First-principles data

Na3TaSe4 in I-42m by vdW-DF-cx → unit cell volume (16 atoms) 513.3 Å³
C26H12F2N2O4 in P21/c by r2SCAN+D3(BJ) → unit cell volume (Z = 2) 925.3 Å³
Sn2Ta4C3Ge3 in P3m1 by rev-vdW-DF2 → unit cell volume (12 atoms) 220.0 Å³, volume per atom 18.34 Å³
CsCl-type CsF by r2SCAN+rVV10 → unit cell volume (Z = 1) 46.60 Å³
Pd6Zn in R-3m by r2SCAN → unit cell volume (hexagonal axes) 311.2 Å³, number of atoms in the cell 21
Y4BiS3 in I4/mmm by LDA → unit cell volume (Z = 2) 356.5 Å³
AgAlS2 in R-3m by r2SCAN → unit cell volume (hexagonal axes, Z = 3) 235.8 Å³
ScCo2NiC in P4/mmm by r2SCAN+rVV10 → unit cell volume 54.46 Å³, number of atoms in the cell 5, volume per atom 10.89 Å³
alpha-CsPbBr3 by MACE-MPA-0 (machine-learned potential) → unit cell volume 217.4 Å³, number of formula units Z 1
phi-AgIn2 by PET-OMat-S (machine-learned potential) → unit cell volume (Z = 4) 280.6 Å³
ZrSSe in P3m1 by LDA → unit cell volume 67.14 Å³, number of formula units Z 1
alpha-ScHO2 in Pnma by r2SCAN+D3(BJ) → unit cell volume (Z = 4) 156.7 Å³
Ti3WAl2C2 in P3m1 by PBEsol → unit cell volume (Z = 1) 106.8 Å³
ZrI3 in Pmmn by r2SCAN0 → unit cell volume 666.2 Å³, number of formula units Z 4
Rb2TiBr4I2 in C2/m by HSE06 → unit cell volume 671.6 Å³, number of formula units Z 2
LaIr3Pt2 in P6/mmm by PET-OMat-S (machine-learned potential) → unit cell volume 110.3 Å³, number of atoms in the cell 6
MgSeO3 in Pnma by PBEsol → unit cell volume (Z = 4) 224.8 Å³, volume per atom 11.24 Å³
Rb2K2CdBi2 in R-3m by GAM → unit cell volume (hexagonal axes, Z = 3) 1136 Å³
CsGdS4 in P4/nbm by HSE06 → unit cell volume 313.2 Å³, number of formula units Z 2
TiW2MoSi8 in Pmmm by PBEsol → unit cell volume (Z = 1) 161.2 Å³
GeOS in Pmc21 by r2SCAN+D4 → unit cell volume (Z = 2) 127.4 Å³
Ag2AuSn2 in P3m1 by HSE06 → unit cell volume 111.2 Å³, number of formula units Z 1
In4NP2As in Amm2 by PET-OMAD-S (machine-learned potential) → unit cell volume (Z = 2) 373.3 Å³
FeAsSe in Pmn21 by r2SCAN → unit cell volume (Z = 2) 97.62 Å³
Na6TlCl8 in Fm-3m by r2SCAN+rVV10 → unit cell volume (60 atoms) 1403 Å³
NiAl3Ge3 in P-3m1 by PBEsol → unit cell volume 777.4 Å³, number of formula units Z 6
TiGeSi4N8 in Pm by PET-MAD-S 1.6 (machine-learned potential) → unit cell volume (Z = 1) 157.7 Å³, volume per atom 11.26 Å³
C9H4Br3N in P21/c by r2SCAN+rVV10 → unit cell volume 922.8 Å³, number of formula units Z 4
RaSnS2 in C2/m by r2SCAN+rVV10 → unit cell volume 498.2 Å³, number of atoms in the cell 16
NaAg3HfSe4 in P-43m by LDA → unit cell volume (9 atoms) 229.9 Å³
Cu2SnS2Te in Imm2 by MACE-MPA-0 (machine-learned potential) → unit cell volume 278.5 Å³, number of atoms in the cell 12
Ge3SbAs2 in C2/m by r2SCAN+rVV10 → unit cell volume (24 atoms) 603.1 Å³